{"compound": "boron phosphide", "space_group": "Fmm2, #42", "method": "GFN1-xTB (tight binding)", "unit cell volume (Z = 4) [Å³]": 128.4}
{"compound": "GaPN2", "space_group": "Cc", "method": "hybrid DFT (HSE06)", "unit cell volume [Å³]": 212.6, "number of atoms in the cell": 16, "volume per atom [Å³]": 13.29}
{"compound": "CsCl-type CaCd", "method": "DFT (r2SCAN)", "cell volume [Å³]": 55.58, "number of formula units Z": 1, "volume per atom [Å³]": 27.79}
{"compound": "LaNaSe4Sr2", "space_group": "P2/m, #10", "method": "PET-OMAD-S (machine-learned potential)", "unit cell volume (Z = 1) [Å³]": 230.6, "volume per atom [Å³]": 28.83}
{"compound": "Bi3SbSe2Te4", "space_group": "Pm", "method": "rev-vdW-DF2", "unit-cell volume (Z = 1) [Å³]": 323.7}
{"compound": "AlGaS3", "space_group": "R-3, #148", "method": "PBEsol+D3(BJ)", "conventional cell volume (hexagonal axes, Z = 6) [Å³]": 521.0}
{"compound": "MgO2Sn", "space_group": "P4mm, #99", "method": "vdW-DF", "unit cell volume (Z = 1) [Å³]": 80.33, "volume per atom [Å³]": 20.08}
{"compound": "NaInSe2", "space_group": "R-3m", "method": "r2SCAN0", "cell volume (hexagonal axes) [Å³]": 284.5, "number of formula units Z": 3, "volume per atom [Å³]": 23.71}
{"compound": "AuMn3N", "space_group": "Pm-3m, #221", "method": "DFT (r2SCAN)", "unit cell volume (5 atoms) [Å³]": 64.80, "volume per atom [Å³]": 12.96}
{"compound": "TaNiGa", "space_group": "Imma", "method": "DFT (r2SCAN)", "cell volume [Å³]": 164.9, "number of formula units Z": 4}
{"compound": "O6Pb2ScTa", "space_group": "Amm2, #38", "method": "DFT-PBEsol", "unit cell volume [Å³]": 272.7, "number of formula units Z": 2, "volume per atom [Å³]": 13.63}
{"compound": "CP4Si2", "space_group": "Aea2, #41", "method": "DFT-PBEsol", "unit-cell volume (Z = 4) [Å³]": 552.2, "volume per atom [Å³]": 19.72}
{"compound": "F6In2Si", "space_group": "Fm-3m, #225", "method": "DFT (r2SCAN)", "volume of the unit cell [Å³]": 600.8, "number of atoms in the cell": 36, "volume per atom [Å³]": 16.69}
{"compound": "AgAlTiZn", "space_group": "Pmmm, #47", "method": "DFT-PBEsol", "cell volume V (Z = 1) [Å³]": 61.89}
{"compound": "Hg2PdZr", "space_group": "P4/mmm, #123", "method": "DFT-PBEsol", "cell volume V [Å³]": 77.14, "number of formula units Z": 1, "volume per atom [Å³]": 19.28}
{"compound": "GeNaTe2", "space_group": "P-1, #2", "method": "r2SCAN+rVV10", "cell volume V (24 atoms) [Å³]": 773.0, "volume per atom [Å³]": 32.21}
{"compound": "β-NaFeO2-type cadmium germanium nitride", "method": "hybrid DFT (HSE06)", "cell volume (16 atoms) [Å³]": 209.6}
{"compound": "N3YZr2", "space_group": "P-3m1, #164", "method": "DFT (LDA)", "unit cell volume [Å³]": 73.44, "number of atoms in the cell": 6}
{"compound": "O4PRb2Tl", "space_group": "Imm2, #44", "method": "DFT-PBEsol", "cell volume V [Å³]": 298.7, "number of formula units Z": 2}
{"compound": "Pd2Ni3In2", "space_group": "C2/m", "method": "DFT-PBEsol", "cell volume (Z = 2) [Å³]": 197.9, "volume per atom [Å³]": 14.14}
{"compound": "Al2CoCuRh2Ti2", "space_group": "P-4m2, #115", "method": "PET-OMat-S (machine-learned potential)", "unit cell volume [Å³]": 110.5, "number of formula units Z": 1, "volume per atom [Å³]": 13.81}
{"compound": "Cl3H3NP", "space_group": "Cm, #8", "method": "r2SCAN+D4", "volume of the unit cell (16 atoms) [Å³]": 277.1}
{"compound": "CsGa2KS4", "space_group": "I422, #97", "method": "DFT-PBEsol", "unit cell volume [Å³]": 400.7, "number of formula units Z": 2, "volume per atom [Å³]": 25.04}
{"compound": "cubic strontium hafnate", "space_group": "Pm-3m, #221", "method": "MACE-MPA-0+D3(BJ) (machine-learned potential)", "cell volume [Å³]": 69.88, "number of formula units Z": 1}